Calculated properties

Formula & Space group & Method & Result \\
\hline
monoclinic Sn$_{3}$Te$_{2}$S & C2/c & r²SCAN+rVV10 & interband ε$_{2}$ at 3 eV 19; interband ε$_{2}$ at 5 eV 4.0 \\
tetragonal Ru$_{2}$CoV & P4/mmm & DFT-r2SCAN & interband ε$_{2}$ at 0.5 eV 113; interband ε$_{2}$ at 0.75 eV 70; interband ε$_{2}$ at 1 eV 66; interband ε$_{2}$ at 1.25 eV 60; interband ε$_{2}$ at 1.5 eV 56; interband ε$_{2}$ at 2 eV 53 \\
hexagonal ordered Ba$_{0.5}$Sr$_{0.5}$Hg$_{2}$ & P6/mmm & DFT-r2SCAN & interband ε$_{2}$ at 3 eV 8.4; interband ε$_{2}$ at 5 eV 3.6 \\
rhombohedral Sc$_{8}$P$_{3}$NS$_{4}$ & R$\bar{3}$m & DFT-r2SCAN & interband ε$_{2}$ at 0.5 eV 20; interband ε$_{2}$ at 0.75 eV 11; interband ε$_{2}$ at 1 eV 6.4; interband ε$_{2}$ at 1.25 eV 4.9; interband ε$_{2}$ at 1.5 eV 3.6; interband ε$_{2}$ at 2 eV 3.6 \\
trigonal ordered Hf$_{0.25}$Ti$_{0.75}$Sb$_{0.5}$As$_{0.5}$ & P3m1 & DFT-r2SCAN & interband ε$_{2}$ at 3 eV 17; interband ε$_{2}$ at 5 eV 8.7 \\
Pd6Al2P & P-62m & DFT-r2SCAN & interband ε$_{2}$ at 0.5 eV 48; interband ε$_{2}$ at 0.75 eV 41; interband ε$_{2}$ at 1 eV 22; interband ε$_{2}$ at 1.25 eV 16; interband ε$_{2}$ at 1.5 eV 15; interband ε$_{2}$ at 2 eV 27 \\
tetragonal Ti$_{3}$Ho$_{2}$Si$_{4}$ & P4$_{1}$2$_{1}$2 & DFT-r2SCAN & interband ε$_{2}$ at 3 eV 13; interband ε$_{2}$ at 5 eV 11 \\
monoclinic Tl$_{4}$N$_{2}$Br$_{5}$ & C2/m & r²SCAN+rVV10 & interband ε$_{2}$ at 0.5 eV 13; interband ε$_{2}$ at 0.75 eV 3.6; interband ε$_{2}$ at 1 eV 1.3; interband ε$_{2}$ at 1.25 eV 2.2; interband ε$_{2}$ at 1.5 eV 2.0; interband ε$_{2}$ at 2 eV 1.9 \\
orthorhombic Mo$_{3}$VTa & Cmcm & DFT-r2SCAN & interband ε$_{2}$ at 0.5 eV 69; interband ε$_{2}$ at 0.75 eV 49; interband ε$_{2}$ at 1 eV 37; interband ε$_{2}$ at 1.25 eV 38; interband ε$_{2}$ at 1.5 eV 33; interband ε$_{2}$ at 2 eV 28 \\
Ag6GeO4(SO4) & I41/amd & DFT-r2SCAN & interband ε$_{2}$ at 0.5 eV 0.01; interband ε$_{2}$ at 0.75 eV 0.02; interband ε$_{2}$ at 1 eV 0.19; interband ε$_{2}$ at 1.25 eV 0.83; interband ε$_{2}$ at 1.5 eV 1.4; interband ε$_{2}$ at 2 eV 1.3 \\
Ca3Pd2Zn7 & R-3m & DFT-r2SCAN & interband ε$_{2}$ at 0.5 eV 175; interband ε$_{2}$ at 0.75 eV 76; interband ε$_{2}$ at 1 eV 36; interband ε$_{2}$ at 1.25 eV 27; interband ε$_{2}$ at 1.5 eV 19; interband ε$_{2}$ at 2 eV 10 \\
rhombohedral Ca$_{3}$Te$_{2}$ & R$\bar{3}$m & r²SCAN+rVV10 & interband ε$_{2}$ at 0.5 eV 11; interband ε$_{2}$ at 0.75 eV 4.4; interband ε$_{2}$ at 1 eV 2.5; interband ε$_{2}$ at 1.25 eV 2.0; interband ε$_{2}$ at 1.5 eV 1.8; interband ε$_{2}$ at 2 eV 3.9 \\
tetragonal GaZn$_{2}$La$_{3}$ & P4/mmm & DFT-r2SCAN & interband ε$_{2}$ at 3 eV 8.8; interband ε$_{2}$ at 5 eV 6.0 \\
orthorhombic Al$_{4}$Sr$_{3}$ & Immm & DFT-r2SCAN & interband ε$_{2}$ at 3 eV 7.9; interband ε$_{2}$ at 5 eV 4.7 \\
orthorhombic ZnNi$_{3}$ & Cmmm & DFT-r2SCAN & interband ε$_{2}$ at 3 eV 9.7; interband ε$_{2}$ at 5 eV 8.1 \\
SmFeB4 & Pbam & DFT-r2SCAN & interband ε$_{2}$ at 3 eV 11; interband ε$_{2}$ at 5 eV 9.1 \\
tetragonal CuPd$_{3}$Sc$_{4}$ & P4/mmm & DFT-r2SCAN & interband ε$_{2}$ at 0.5 eV 70; interband ε$_{2}$ at 0.75 eV 25; interband ε$_{2}$ at 1 eV 21; interband ε$_{2}$ at 1.25 eV 12; interband ε$_{2}$ at 1.5 eV 6.9; interband ε$_{2}$ at 2 eV 5.0 \\
orthorhombic Al$_{6}$ZnRu$_{5}$ & Immm & DFT-r2SCAN & interband ε$_{2}$ at 3 eV 11; interband ε$_{2}$ at 5 eV 6.1 \\
Ca4Sb2N & I4/mmm & r²SCAN+rVV10 & interband ε$_{2}$ at 0.5 eV 20; interband ε$_{2}$ at 0.75 eV 9.6; interband ε$_{2}$ at 1 eV 13; interband ε$_{2}$ at 1.25 eV 3.7; interband ε$_{2}$ at 1.5 eV 2.1; interband ε$_{2}$ at 2 eV 0.14 \\
monoclinic Sn$_{4}$Ni$_{2}$Co & C2/m & DFT-r2SCAN & interband ε$_{2}$ at 3 eV 19; interband ε$_{2}$ at 5 eV 9.9 \\
monoclinic PdLaSi$_{3}$ & P2/m & DFT-r2SCAN & interband ε$_{2}$ at 0.5 eV 44; interband ε$_{2}$ at 0.75 eV 33; interband ε$_{2}$ at 1 eV 26; interband ε$_{2}$ at 1.25 eV 22; interband ε$_{2}$ at 1.5 eV 20; interband ε$_{2}$ at 2 eV 17 \\
La2Ru5Si4 & Fmmm & DFT-r2SCAN & interband ε$_{2}$ at 0.5 eV 27; interband ε$_{2}$ at 0.75 eV 33; interband ε$_{2}$ at 1 eV 30; interband ε$_{2}$ at 1.25 eV 27; interband ε$_{2}$ at 1.5 eV 24; interband ε$_{2}$ at 2 eV 18 \\
orthorhombic Ga$_{4}$Ag$_{5}$Ba$_{2}$ & Fmmm & DFT-r2SCAN & interband ε$_{2}$ at 0.5 eV 59; interband ε$_{2}$ at 0.75 eV 44; interband ε$_{2}$ at 1 eV 40; interband ε$_{2}$ at 1.25 eV 33; interband ε$_{2}$ at 1.5 eV 26; interband ε$_{2}$ at 2 eV 15 \\
tetragonal Al$_{8}$Cu$_{4}$Dy & I4/mmm & DFT-r2SCAN & interband ε$_{2}$ at 3 eV 22; interband ε$_{2}$ at 5 eV 6.5 \\